Simulation summary

r2SCAN predicts that Ti4W2C3As3 [C2/c] has a plasma frequency of 2.64 eV, a rms Fermi velocity of 3.45 ×10⁵ m/s, a resistivity times mean free path of 26.9 ×10⁻¹⁶ Ω m², a lowest plasma frequency of 2.40 eV, a highest plasma frequency of 2.83 eV and a resistivity times mean free path along best axis of 24.5 ×10⁻¹⁶ Ω m².

r2SCAN predicts that Hf6C4As [Cmcm] has a plasma frequency of 2.66 eV, a rms Fermi velocity of 5.09 ×10⁵ m/s, a resistivity times mean free path of 36.5 ×10⁻¹⁶ Ω m², a lowest plasma frequency of 1.52 eV, a highest plasma frequency of 3.13 eV and a resistivity times mean free path along best axis of 26.1 ×10⁻¹⁶ Ω m².

r2SCAN gives Mg4Cu2In3 [C2/m] a plasma frequency of 6.24 eV, a rms Fermi velocity of 10.1 ×10⁵ m/s, a resistivity times mean free path of 13.3 ×10⁻¹⁶ Ω m², a lowest plasma frequency of 5.39 eV, a highest plasma frequency of 6.67 eV and a resistivity times mean free path along best axis of 11.5 ×10⁻¹⁶ Ω m².

r2SCAN predicts that the Ba-Pt-Au compound Ba2PtAu [Amm2, no. 38] has a plasma frequency of 3.85 eV, a rms Fermi velocity of 5.73 ×10⁵ m/s, a resistivity times mean free path of 20.0 ×10⁻¹⁶ Ω m², a lowest plasma frequency of 3.38 eV, a highest plasma frequency of 4.24 eV and a resistivity times mean free path along best axis of 17.6 ×10⁻¹⁶ Ω m².

r2SCAN predicts that the Sr-Mg-Ag-Ga compound Sr2MgAg3Ga4 [P-4m2, no. 115] has a plasma frequency of 5.38 eV, a rms Fermi velocity of 7.00 ×10⁵ m/s, a resistivity times mean free path of 12.3 ×10⁻¹⁶ Ω m², a lowest plasma frequency of 4.33 eV, a highest plasma frequency of 5.84 eV and a resistivity times mean free path along best axis of 10.2 ×10⁻¹⁶ Ω m².

r2SCAN predicts that the La-Ru-Al compound LaRuAl4 [Pmma, no. 51] has a plasma frequency of 3.51 eV, a rms Fermi velocity of 4.74 ×10⁵ m/s, a resistivity times mean free path of 20.1 ×10⁻¹⁶ Ω m², a lowest plasma frequency of 3.18 eV, a highest plasma frequency of 4.03 eV and a resistivity times mean free path along best axis of 15.5 ×10⁻¹⁶ Ω m².

r2SCAN predicts that lanthanum silver silicide (LaAg2Si2) [I4/mmm, no. 139] has a plasma frequency of 4.30 eV, a rms Fermi velocity of 7.42 ×10⁵ m/s, a resistivity times mean free path of 20.6 ×10⁻¹⁶ Ω m², a lowest plasma frequency of 4.14 eV, a highest plasma frequency of 4.38 eV and a resistivity times mean free path along best axis of 19.0 ×10⁻¹⁶ Ω m².

r2SCAN gives the Rh-Ir-Zn compound Rh9IrZn2 [P4/mmm, no. 123] a plasma frequency of 4.71 eV, a rms Fermi velocity of 3.43 ×10⁵ m/s, a resistivity times mean free path of 8.30 ×10⁻¹⁶ Ω m², a lowest plasma frequency of 3.76 eV, a highest plasma frequency of 5.12 eV and a resistivity times mean free path along best axis of 7.15 ×10⁻¹⁶ Ω m².

r2SCAN predicts that Rh5Ge2Si [Pbam, no. 55] has a plasma frequency of 2.63 eV, a rms Fermi velocity of 2.50 ×10⁵ m/s, a resistivity times mean free path of 19.5 ×10⁻¹⁶ Ω m², a lowest plasma frequency of 2.01 eV, a highest plasma frequency of 2.97 eV and a resistivity times mean free path along best axis of 16.0 ×10⁻¹⁶ Ω m².

r2SCAN gives the Sc-Zr-Pt-Ga compound ScZrPtGa [Amm2, no. 38] a plasma frequency of 3.38 eV, a rms Fermi velocity of 3.45 ×10⁵ m/s, a resistivity times mean free path of 16.1 ×10⁻¹⁶ Ω m², a lowest plasma frequency of 2.46 eV, a highest plasma frequency of 4.68 eV and a resistivity times mean free path along best axis of 9.38 ×10⁻¹⁶ Ω m².

r2SCAN gives WMo2 [C2/m] a plasma frequency of 7.63 eV, a rms Fermi velocity of 8.45 ×10⁵ m/s, a resistivity times mean free path of 7.56 ×10⁻¹⁶ Ω m², a lowest plasma frequency of 7.49 eV, a highest plasma frequency of 7.74 eV and a resistivity times mean free path along best axis of 7.18 ×10⁻¹⁶ Ω m².

r2SCAN predicts that the Ru-Pt compound Ru3Pt2 [C2/m, no. 12] has a plasma frequency of 6.52 eV, a rms Fermi velocity of 4.68 ×10⁵ m/s, a resistivity times mean free path of 5.88 ×10⁻¹⁶ Ω m², a lowest plasma frequency of 6.15 eV, a highest plasma frequency of 6.75 eV and a resistivity times mean free path along best axis of 5.62 ×10⁻¹⁶ Ω m².

r2SCAN predicts that the Nb-Cr-Mn compound Nb6Cr5Mn [Immm, no. 71] has a plasma frequency of 5.90 eV, a rms Fermi velocity of 4.97 ×10⁵ m/s, a resistivity times mean free path of 7.74 ×10⁻¹⁶ Ω m², a lowest plasma frequency of 5.57 eV, a highest plasma frequency of 6.37 eV and a resistivity times mean free path along best axis of 6.62 ×10⁻¹⁶ Ω m².

r2SCAN gives europium rhodium aluminum silicide (EuRhAl4Si2) [P4/mmm, no. 123] a plasma frequency of 3.27 eV, a rms Fermi velocity of 5.07 ×10⁵ m/s, a resistivity times mean free path of 26.1 ×10⁻¹⁶ Ω m², a lowest plasma frequency of 2.93 eV, a highest plasma frequency of 3.42 eV and a resistivity times mean free path along best axis of 24.2 ×10⁻¹⁶ Ω m².

r2SCAN gives the Ce-Os compound Ce3Os [Pnma, no. 62] a plasma frequency of 1.67 eV, a rms Fermi velocity of 1.35 ×10⁵ m/s, a resistivity times mean free path of 29.7 ×10⁻¹⁶ Ω m², a lowest plasma frequency of 1.45 eV, a highest plasma frequency of 1.93 eV and a resistivity times mean free path along best axis of 25.0 ×10⁻¹⁶ Ω m².

r2SCAN predicts that the Mg-Rh-Sn compound Mg6RhSn2 [P-62m, no. 189] has a plasma frequency of 4.34 eV, a rms Fermi velocity of 6.69 ×10⁵ m/s, a resistivity times mean free path of 19.0 ×10⁻¹⁶ Ω m², a lowest plasma frequency of 3.76 eV, a highest plasma frequency of 5.32 eV and a resistivity times mean free path along best axis of 14.2 ×10⁻¹⁶ Ω m².

r2SCAN+rVV10 predicts that the Pd-Pt-Bi compound PdPtBi4 [P21/c, no. 14] has a plasma frequency of 3.47 eV, a rms Fermi velocity of 6.14 ×10⁵ m/s, a resistivity times mean free path of 26.7 ×10⁻¹⁶ Ω m², a lowest plasma frequency of 3.41 eV, a highest plasma frequency of 3.52 eV and a resistivity times mean free path along best axis of 25.9 ×10⁻¹⁶ Ω m².

r2SCAN gives calcium palladium tin germanide (Ca3PdSn3Ge2) [P-62m, no. 189] a plasma frequency of 4.34 eV, a rms Fermi velocity of 6.85 ×10⁵ m/s, a resistivity times mean free path of 19.0 ×10⁻¹⁶ Ω m², a lowest plasma frequency of 3.51 eV, a highest plasma frequency of 4.70 eV and a resistivity times mean free path along best axis of 16.6 ×10⁻¹⁶ Ω m².

r2SCAN gives scandium iron phosphide (ScFe4P2) [P42/mnm, no. 136] a plasma frequency of 2.97 eV, a rms Fermi velocity of 2.60 ×10⁵ m/s, a resistivity times mean free path of 16.7 ×10⁻¹⁶ Ω m², a lowest plasma frequency of 2.61 eV, a highest plasma frequency of 3.58 eV and a resistivity times mean free path along best axis of 13.1 ×10⁻¹⁶ Ω m².

r2SCAN gives calcium yttrium zinc germanide (Ca2YZn4Ge4) [Immm, no. 71] a plasma frequency of 3.55 eV, a rms Fermi velocity of 5.52 ×10⁵ m/s, a resistivity times mean free path of 23.0 ×10⁻¹⁶ Ω m², a lowest plasma frequency of 2.19 eV, a highest plasma frequency of 4.09 eV and a resistivity times mean free path along best axis of 16.9 ×10⁻¹⁶ Ω m².

r2SCAN+rVV10 gives rubidium silver bromide (RbAg7Br12) [Im-3, no. 204] a plasma frequency of 1.88 eV, a rms Fermi velocity of 2.08 ×10⁵ m/s, a resistivity times mean free path of 31.4 ×10⁻¹⁶ Ω m² and a spin polarisation of current of -23 %.

r2SCAN gives Y2AgGa3 [P63/mmc] a plasma frequency of 2.07 eV, a rms Fermi velocity of 2.73 ×10⁵ m/s, a resistivity times mean free path of 38.1 ×10⁻¹⁶ Ω m², a lowest plasma frequency of 1.86 eV, a highest plasma frequency of 2.17 eV and a resistivity times mean free path along best axis of 35.3 ×10⁻¹⁶ Ω m².

r2SCAN predicts that scandium zirconium niobium nitride (Sc2Zr3NbN6) [C2/m, no. 12] has a plasma frequency of 5.17 eV, a rms Fermi velocity of 6.74 ×10⁵ m/s, a resistivity times mean free path of 13.2 ×10⁻¹⁶ Ω m², a lowest plasma frequency of 3.96 eV, a highest plasma frequency of 6.58 eV and a resistivity times mean free path along best axis of 8.59 ×10⁻¹⁶ Ω m².

r2SCAN gives the Mg-Zn-Ga compound Mg2Zn15Ga2 [R-3m, no. 166] a plasma frequency of 5.46 eV, a rms Fermi velocity of 8.54 ×10⁵ m/s, a resistivity times mean free path of 15.1 ×10⁻¹⁶ Ω m², a lowest plasma frequency of 5.38 eV, a highest plasma frequency of 5.63 eV and a resistivity times mean free path along best axis of 14.4 ×10⁻¹⁶ Ω m².

r2SCAN gives MnRhSi [Ima2] a plasma frequency of 2.70 eV, a rms Fermi velocity of 3.80 ×10⁵ m/s, a resistivity times mean free path of 27.8 ×10⁻¹⁶ Ω m², a lowest plasma frequency of 1.87 eV, a highest plasma frequency of 3.74 eV and a resistivity times mean free path along best axis of 14.3 ×10⁻¹⁶ Ω m².

r2SCAN gives CaPd3Pt2 [P6/mmm] a plasma frequency of 5.11 eV, a rms Fermi velocity of 4.81 ×10⁵ m/s, a resistivity times mean free path of 9.69 ×10⁻¹⁶ Ω m², a lowest plasma frequency of 4.22 eV, a highest plasma frequency of 6.54 eV and a resistivity times mean free path along best axis of 6.13 ×10⁻¹⁶ Ω m².

r2SCAN gives the Sc-Ti-Zn compound ScTi2Zn9 [R-3m, no. 166] a plasma frequency of 3.71 eV, a rms Fermi velocity of 4.92 ×10⁵ m/s, a resistivity times mean free path of 18.6 ×10⁻¹⁶ Ω m², a lowest plasma frequency of 3.62 eV, a highest plasma frequency of 3.76 eV and a resistivity times mean free path along best axis of 18.2 ×10⁻¹⁶ Ω m².

r2SCAN predicts that titanium tantalum nitride (Ti3TaN4) [Pm-3m, no. 221] has a plasma frequency of 8.55 eV, a rms Fermi velocity of 8.06 ×10⁵ m/s and a resistivity times mean free path of 5.54 ×10⁻¹⁶ Ω m².

r2SCAN gives indium zirconium sulfide (In3ZrS6) [P21/m, no. 11] a plasma frequency of 0.95 eV, a rms Fermi velocity of 3.43 ×10⁵ m/s, a resistivity times mean free path of 235 ×10⁻¹⁶ Ω m², a lowest plasma frequency of 0.12 eV, a highest plasma frequency of 1.63 eV and a resistivity times mean free path along best axis of 84.6 ×10⁻¹⁶ Ω m².

r2SCAN predicts that CaZn2Ga3 [P6/mmm] has a plasma frequency of 7.58 eV, a rms Fermi velocity of 11.5 ×10⁵ m/s, a resistivity times mean free path of 10.2 ×10⁻¹⁶ Ω m², a lowest plasma frequency of 7.57 eV, a highest plasma frequency of 7.59 eV and a resistivity times mean free path along best axis of 10.2 ×10⁻¹⁶ Ω m².

r2SCAN gives the V-Co-Zn compound V2Co2Zn [P4/mbm, no. 127] a plasma frequency of 2.45 eV, a rms Fermi velocity of 2.42 ×10⁵ m/s, a resistivity times mean free path of 22.1 ×10⁻¹⁶ Ω m², a lowest plasma frequency of 2.16 eV, a highest plasma frequency of 2.94 eV and a resistivity times mean free path along best axis of 15.9 ×10⁻¹⁶ Ω m².

r2SCAN gives the Ca-Mg-In compound CaMgIn [P63/mmc, no. 194] a plasma frequency of 4.74 eV, a rms Fermi velocity of 7.35 ×10⁵ m/s, a resistivity times mean free path of 16.7 ×10⁻¹⁶ Ω m², a lowest plasma frequency of 3.68 eV, a highest plasma frequency of 6.36 eV and a resistivity times mean free path along best axis of 9.86 ×10⁻¹⁶ Ω m².